Calculated properties

With r2SCAN, we obtain for yttrium gallium nitride (Y4GaN3) (P6_3/mmc) a ΔE_hull of 83 meV atom⁻¹, an atomization energy per atom of 5.79 eV atom⁻¹, a DOS at the Fermi level of 0.22 per eV per atom, an unrenormalised electronic heat capacity coefficient of 4.24 mJ/(mol K²) and a theoretical density of 5.64 g cm⁻³.
Calculations on Pd6CuTe (C2/m) with r2SCAN yield a ΔE_hull of 31 meV atom⁻¹, an atomization energy per atom of 4.00 eV atom⁻¹, a DOS at the Fermi level of 0.42 per eV per atom, an unrenormalised electronic heat capacity coefficient of 7.92 mJ/(mol K²), a theoretical density of 11.21 g cm⁻³ and a formation energy with SOC of -0.150 eV atom⁻¹.
Calculations on lithium europium lutetium selenide (LiEuLuSe3) (C2/m) with r2SCAN yield a ΔE_hull of 23 meV atom⁻¹, an atomization energy per atom of 4.64 eV atom⁻¹, a DOS at the Fermi level of 0.16 per eV per atom, an unrenormalised electronic heat capacity coefficient of 2.34 mJ/(mol K²) and a theoretical density of 6.54 g cm⁻³.
With r2SCAN, we obtain for D0a MoNi3 a constant-pressure heat capacity at 300 K of 95.6 J/(mol K), a specific heat capacity at 300 K of 0.351 J g⁻¹ K⁻¹ and an electronic heat capacity of 2.0 J/(mol K).
Calculations on the Ba-Pt-Ag compound Ba4PtAg (C2/c) with r2SCAN+rVV10 yield a ΔE_hull of 65 meV atom⁻¹, an atomization energy per atom of 3.40 eV atom⁻¹, a DOS at the Fermi level of 0.79 per eV per atom, an unrenormalised electronic heat capacity coefficient of 11.22 mJ/(mol K²), a theoretical density of 5.06 g cm⁻³ and a formation energy with SOC of -0.348 eV atom⁻¹.
With r2SCAN+rVV10, we obtain for thallium indium sulfide (TlInS) (P2_1/m) a ΔE_hull of 56 meV atom⁻¹, an atomization energy per atom of 3.11 eV atom⁻¹, a DOS at the Fermi level of 0.012 per eV per atom, an unrenormalised electronic heat capacity coefficient of 0.09 mJ/(mol K²), a theoretical density of 7.01 g cm⁻³ and a formation energy with SOC of -0.390 eV atom⁻¹.
With r2SCAN, we obtain for calcium nickel phosphide (CaNi6P4) (P-6m2) a ΔE_hull of 75 meV atom⁻¹, an atomization energy per atom of 4.60 eV atom⁻¹, a DOS at the Fermi level of 0.48 per eV per atom, an unrenormalised electronic heat capacity coefficient of 12.4 mJ/(mol K²) and a theoretical density of 6.41 g cm⁻³.
With PBEsol+DMFT, we obtain for a (110) slab of V-W compound VW3 (Fm-3m) (t_film = 4.4 Å) an electronic specific-heat coefficient γ of 9.236 mJ/(mol K²).